Calculated properties

| crystal | symmetry | case | functional | remark | result | observed |
|---|---|---|---|---|---|---|
| monoclinic dipotassium pentaselenide | C2/m | at 2 GPa | WC | - | calculated smallest valence-to-conduction band gap at the same k-point 0.976 eV | - |
| Sr2Ti6O13 | C2/m | - | GW (G0W0@r2SCAN+U) | - | QP renormalization factor Z_VBM 0.63; QP renormalization factor Z_CBM 0.68 | - |
| amorphous 38.9Bi2O3–37.5ZrO2–23.6ZnO (mol%) | - | - | r2SCAN+rVV10 | a learned potential made the glass | density 7.271 g/cm^3; Young's modulus E 61.710 GPa; average cation CN 5.157; bond length averaged over all bonds 2.184 angstrom; formation energy -2.051 eV atom⁻¹ | - |
| K4Nd3TbSe8 | R-3m | - | r2SCAN+rVV10 | - | volume per atom 30.0 Å3/atom | - |
| triclinic ordered SiTe0.5S0.5 | P1 | temperature: 300 | Boltzmann equation in r2SCAN+rVV10 | - | isotropic average of the lattice thermal conductivity tensor at 300 K (Boltzmann transport, r2SCAN meta-GGA) 3.29 W m⁻¹ K⁻¹; lattice contribution to the thermal conductivity along the least conducting axis at 300 K, calculated by solving the BTE with the r²SCAN functional 0.82 W m⁻¹ K⁻¹; max/min LTC anisotropy at 300 K (DFT-r2SCAN + BTE) 6.37; average frequency-normalised phonon linewidth at 300 K (Boltzmann transport, r2SCAN) 1.13 %; ratio of coherence conductivity κ_c to total lattice thermal conductivity κ_L at 300 K (BTE with the r2SCAN functional) 7.59 % | - |
| rhombohedral Y3ScZn8 | R3m | - | r²SCAN | - | width of the hyperbolic frequency range 0.00 eV; average interband dielectric loss factor ε″ over the 800–2500 nm band 52 | - |
| rhombohedral Ag4SnP10 | R3m | at 300 K | r²SCAN | - | size of cubic forces relative to harmonic forces in per cent for classical thermal motion 17; 4ph percentage of the scattering rate of heat-carrying modes 13; tunnelling contribution as a percentage of thermal conductivity 6 | - |
| monoclinic Cs6BrCl5 | C2/m | - | r2SCAN+rVV10 | - | Bader volume averaged over Cs sites 40.1 Å³; Bader volume averaged over Br sites 47.0 Å³; Bader volume averaged over Cl sites 39.9 Å³ | - |
| α-aluminum(III) oxide | - | complex of C substituting for Al and La substituting for Al (C_Al–La_Al) | r²SCAN | C_Al–La_Al(-3) has rearranged away from the named sites | (2-/3-) thermodynamic transition level above the valence band edge 5.60 eV | - |
| tetragonal Ba4SnS5 | I4 | Ba vacancy hopping, ion charge: 2, path: the easiest | HSE06 on a learned potential's paths | - | migration barrier 1.20 eV | - |
| monoclinic NbCl3Br | C2/m | - | OFR2 | - | CBM effective mass 2.73 m0 | - |
| tetragonal Rb3MgF6 | I4/m | - | r²SCAN | - | volume per atom 18.5 Å3/atom | - |
| TaTi2SiC4 | P3m1 | - | DFT-LDA | - | calculated bandgap energy 0.00 eV | - |
| monoclinic Mn3Fe(PO4)4 | Pm | - | r2SCAN+U | - | magnetization M 0.04 Bohr magnetons per atom | - |
| tetragonal lanthanum scandium oxide | P4_2mc | - | r²SCAN | - | ε_∞ 4.68; lowest zone-centre optical mode frequency -82 cm^-1; ω_max(Γ) with LO–TO splitting 695 cm^-1 | - |
| CaCdC2O6 | R-3 | - | MS1 | - | CBM effective mass 0.86 m0 | - |
| tetragonal Ti10ZnSb5 | I422 | - | r²SCAN | - | enthalpy of formation -0.56 eV atom⁻¹ | - |
| monoclinic Cs6HF5 | C2/m | - | r2SCAN+rVV10 | - | hole effective mass along [10−1] 8.3 m0; hole effective mass along [101] 16 m0 | - |
| orthorhombic Sr3SiS4 | Pmmm | - | r²SCAN | - | density 3.40 g/cm^3; decomposition energy (negative if stable) 318 meV atom⁻¹; energy of cohesion 4.44 eV atom⁻¹ | - |
| rhombohedral beryllium telluride | R-3m | - | r2SCAN+rVV10 shifted to the HSE06 gap | - | n(0) 2.48; ε_∞ 6.16; refractive index at 589 nm 2.62; optical birefringence (λ → ∞) 0.061; Δn at 589 nm 0.077; Abbe number V_d 15 | BeTe (F-43m): refractive index = 2.65 (at 589 nm); BeTe (zinc blende, F-43m): electronic permittivity = 7 (298 K, infrared reflection) |
| triclinic Na3CaB5O10 | P-1 | - | r2SCAN shifted to the HSE06 gap | - | refractive index for 589 nm light polarised at an angle of 36° to the a-axis 1.53; refractive index at 589 nm for light polarized at 49° to b 1.55; principal refractive index at 589 nm (axis inclined 32° to c) 1.58 | - |
| ZrNiAl4 | Cmcm | - | r²SCAN | - | interband imaginary permittivity ε″ at 3 eV 19; interband imaginary permittivity ε″ at 5 eV 11 | - |
| α-titanium | P6_3/mmc | +4.5% shear strain between [11-20] and [1-100] | PET-OMat-S (machine-learned potential) | - | energy difference ΔE with respect to the unstrained lattice 5.952 meV atom⁻¹; shear stress τ 2.148 GPa | - |
| triclinic W9Tl2Si16 | P1 | far pair | GGA-PBEsol | doubtful | E_int of the pair (< 0 for attraction) -0.322 eV | - |